Simulation summary

Calculations on bcc Fe [Im-3m] with PBE yield a volume of the unit cell (2 atoms) of 22.71 Å³ and a volume per atom of 11.36 Å³.

Calculations on ordered In0.5Ga1.5O3 [#8] with PBE yield a unit cell volume of 235.0 Å³, a number of atoms in the cell of 20 and a volume per atom of 11.75 Å³.